formula, space group, theory, remark, result
U3As2P, P-3m1, r²SCAN, -, unit-cell volume (6 atoms) 147.7 Å³
tetragonal AlB2N3, "I-4m2, no. 119", PET-MAD-S 1.6 (machine-learned potential), -, volume of the unit cell (12 atoms) 87.21 Å³
orthorhombic intermetallic V5Pt, "Cmmm, no. 65", HISS, -, cell volume V (Z = 2) 157.4 Å³
hexagonal CHg2Na2Te, "P-6m2, no. 187", PW91, doubtful: it relaxed to a cell whose proportions differ from the given one's by over 8%, conventional cell volume (Z = 1) 163.2 Å³
monoclinic EuSrO2 (europium strontium oxide), "P2/m, no. 10", PET-OMat-S (machine-learned potential), -, cell volume V (12 atoms) 204.3 Å³
hexagonal LaAuSi (lanthanum gold silicide), "P6_3mc, no. 186", MACE-MPA-0 (machine-learned potential), doubtful, unit cell volume 141.3 Å³; number of formula units Z 2; volume per atom 23.54 Å³
orthorhombic Hf3Co2Ni2Si5 (hafnium cobalt nickel silicide), "Pmm2, no. 25", GGA-PBEsol, -, unit cell volume 180.2 Å³; number of atoms in the cell 12; volume per atom 15.02 Å³
trigonal BaCo2O6 (barium cobalt oxide), "P-31m, no. 162", DFT-LDA, doubtful, conventional cell volume 110.1 Å³; number of formula units Z 1
orthorhombic intermetallic WPt2Co, "Ama2, no. 40", r²SCAN, -, volume of the conventional unit cell 228.2 Å³; number of atoms in the cell 16; volume per atom 14.26 Å³
La2YCl3, C2/m, HSE06+D3(BJ), -, volume of the unit cell (24 atoms) 689.0 Å³
L12 Ni3Si, -, r2SCAN+rVV10, -, unit-cell volume (Z = 1) 41.26 Å³; volume per atom 10.32 Å³
orthorhombic SrCaSnO4 (strontium calcium tin oxide), "Cmcm, no. 63", HSE, -, unit cell volume 400.2 Å³; number of formula units Z 4
monoclinic As2Se3, "P2_1/m, no. 11", r2SCAN+D4, -, volume of the unit cell (10 atoms) 247.0 Å³
orthorhombic KNbS3 (potassium niobium sulfide), "Cmc2_1, no. 36", HSE, -, unit cell volume (Z = 4) 575.0 Å³
trigonal YGaAlN3 (yttrium gallium aluminum nitride), "P3m1, no. 156", PET-OMAD-S+D3(BJ) (machine-learned potential), -, volume of the conventional unit cell (Z = 2) 154.3 Å³
zinc-blende AsGa, "F-43m, no. 216", GGA-PBE, -, cell volume 191.9 Å³; number of formula units Z 4
hexagonal C2SiSn, "P-6m2, no. 187", r2SCAN+rVV10, -, cell volume V 68.13 Å³; number of formula units Z 1
tetragonal LiMgOs2Si2 (lithium magnesium osmium silicide), "P4mm, no. 99", r²SCAN, -, volume of the unit cell 98.94 Å³; number of atoms in the cell 6
Cs3LiMgGaAs3, Aem2, HSE06+D3, -, conventional cell volume 996.5 Å³; number of formula units Z 4; volume per atom 27.68 Å³
monoclinic La3ScO6 (lanthanum scandium oxide), "Pm, no. 6", r²SCAN, -, volume of the conventional unit cell (Z = 1) 156.9 Å³
rhombohedral intermetallic Y4Pd2Ag, "R-3m, no. 166", r²SCAN, -, "cell volume (hexagonal axes, Z = 3) 516.9 Å³"
chalcopyrite Sb2SnZn, -, r2SCAN+D4, -, unit cell volume (16 atoms) 498.6 Å³; volume per atom 31.16 Å³
orthorhombic InZrTaN4 (indium zirconium tantalum nitride), "Pnma, no. 62", r²SCAN, -, unit cell volume (28 atoms) 375.2 Å³; volume per atom 13.40 Å³
K2S2, P-62m, r2SCAN+rVV10, -, cell volume V (Z = 3) 357.4 Å³
cubic intermetallic Ba2Sr6Pd, "Fm-3m, no. 225", r²SCAN, -, conventional cell volume 1903 Å³; number of formula units Z 4
tetragonal SrCuP (strontium copper phosphide), "P4/nmm, no. 129", r²SCAN, -, unit cell volume (6 atoms) 121.7 Å³
Cu3Ti-type Cu3Sn, -, GGA-PBEsol, -, volume of the unit cell 110.8 Å³; number of formula units Z 2
orthorhombic Sr2InVO5 (strontium indium vanadium oxide), "Ima2, no. 46", PBE+U, -, unit cell volume (36 atoms) 556.6 Å³
TlB3O5, C2/c, r²SCAN, -, volume of the unit cell (72 atoms) 784.1 Å³
lonsdaleite (C), "P6_3/mmc, no. 194", GFN1-xTB (tight binding), -, unit cell volume (4 atoms) 22.32 Å³
orthorhombic CoO6Si2Zn, "Pbca, no. 61", r2SCAN+U, -, cell volume V 850.4 Å³; number of formula units Z 8
monoclinic KNa2GdBr6 (potassium sodium gadolinium bromide), "P2_1, no. 4", r2SCAN+rVV10, -, volume of the conventional unit cell 612.2 Å³; number of formula units Z 2